At the Boltzmann equation in PET-MAD, on a structure that the potential relaxed and DFT didn't level, lanthanum borate (LaBO3) [Pnma, No. 62] (temperature: 300) shows a relative coherence contribution to the lattice thermal conductivity at room temperature (BTE, machine-learned potential) of 9.73 %, a τ_4ph⁻¹/τ_tot⁻¹ for heat-carrying phonons at room temperature (machine-learned potential, Boltzmann equation) of 5.6 %, a phonon mean free path at which the normalized cumulative κL reaches 0.5 (BTE with an MLFF, T = 300 K) of 12.7 nm, a κL along a at room temperature (MLIP, BTE) of 3.06 W m⁻¹ K⁻¹, a b-axis lattice thermal conductivity at room temperature (machine-learned interatomic potential, phonon BTE) of 3.32 W m⁻¹ K⁻¹ and a lattice thermal conductivity along the c axis at room temperature (BTE, MLIP) of 3.65 W m⁻¹ K⁻¹. According to Boltzmann equation in PET-MAD, on a structure that the potential relaxed and DFT didn't, AlAuO2 [P6_3/mmc, No. 194] (temperature: 300) has a relative coherence contribution to the lattice thermal conductivity at room temperature (BTE, machine-learned potential) of 0.42 %, a τ_4ph⁻¹/τ_tot⁻¹ for heat-carrying phonons at room temperature (machine-learned potential, Boltzmann equation) of 10.3 %, a phonon mean free path at which the normalized cumulative κL reaches 0.5 (BTE with an MLFF, T = 300 K) of 73.1 nm, a κL along a at room temperature (MLIP, BTE) of 43.58 W m⁻¹ K⁻¹, a b-axis lattice thermal conductivity at room temperature (machine-learned interatomic potential, phonon BTE) of 43.58 W m⁻¹ K⁻¹ and a lattice thermal conductivity along the c axis at room temperature (BTE, MLIP) of 41.88 W m⁻¹ K⁻¹. At the Boltzmann equation in PET-OMAD, on a structure that the potential relaxed and DFT didn't level, SnIn2ZnO6 [R3, No. 146] (temperature: 300) shows a relative coherence contribution to the lattice thermal conductivity at room temperature (BTE, machine-learned potential) of 5.40 %, a τ_4ph⁻¹/τ_tot⁻¹ for heat-carrying phonons at room temperature (machine-learned potential, Boltzmann equation) of 8.7 %, a phonon mean free path at which the normalized cumulative κL reaches 0.5 (BTE with an MLFF, T = 300 K) of 40.5 nm, a κL along a at room temperature (MLIP, BTE) of 6.14 W m⁻¹ K⁻¹, a b-axis lattice thermal conductivity at room temperature (machine-learned interatomic potential, phonon BTE) of 6.14 W m⁻¹ K⁻¹ and a lattice thermal conductivity along the c axis at room temperature (BTE, MLIP) of 5.18 W m⁻¹ K⁻¹. According to Boltzmann equation in PET-MAD, on a structure that the potential relaxed and DFT didn't, magnesium germanium nitride (MgGeN2) [Pna2_1, No. 33] (temperature: 300) has a relative coherence contribution to the lattice thermal conductivity at room temperature (BTE, machine-learned potential) of 0.00 %, a τ_4ph⁻¹/τ_tot⁻¹ for heat-carrying phonons at room temperature (machine-learned potential, Boltzmann equation) of 2.0 %, a phonon mean free path at which the normalized cumulative κL reaches 0.5 (BTE with an MLFF, T = 300 K) of 264.7 nm, a κL along a at room temperature (MLIP, BTE) of 61.13 W m⁻¹ K⁻¹, a b-axis lattice thermal conductivity at room temperature (machine-learned interatomic potential, phonon BTE) of 59.89 W m⁻¹ K⁻¹ and a lattice thermal conductivity along the c axis at room temperature (BTE, MLIP) of 67.58 W m⁻¹ K⁻¹.